DFT results

tetragonal Sr2Pt7AlP3 in I-4m2, #119 | r2SCAN | mean Bader basin volume (Sr) 15.8 Å³ | mean Bader basin volume (Pt) 20.3 Å³ | mean Bader basin volume (Al) 5.9 Å³ | mean Bader basin volume (P) 15.3 Å³
trigonal NaBaCrCl6 in P312, #149 | r2SCAN+U+rVV10 | Curie Weiss temperature -1.5 K
rhombohedral Na4Y3BiO8 in R-3m, #166 | r2SCAN shifted to the HSE06 gap+SOC | refractive index at 589 nm (across c) 2.07 | refractive index at 589 nm (along c) 1.94
trigonal Gd2Pd6In in P-3m1, #164, under uniaxial strain of +1.5% in the [0001] direction, other dimensions fixed | PBEsol | mean distance to the nearest neighbour 2.685 Å | shortest distance from Gd to its first shell of neighbours 2.938 Å | longest distance from Gd to its first shell of neighbours 3.532 Å
HfZr2Ge2 in P4/mbm | r2SCAN | reflectance (450 nm) 43 % | reflectance (550 nm) 48 % | reflectance (633 nm) 46 % | reflectance (650 nm) 46 %
La3Tb in I4/mmm, (111) surface | r2SCAN | work function 3.00 eV
monoclinic CoNb2Se6 in C2/m, #12 | r2SCAN+rVV10 | states at the Fermi level 0.13 per eV per atom
monoclinic divanadium pentoxide in C2/m, #12, O_i defect | r2SCAN+rVV10 with HSE06 band edges (remark: further charges may be stable) | zero phonon line (hole capture at charge 0) 1.73 eV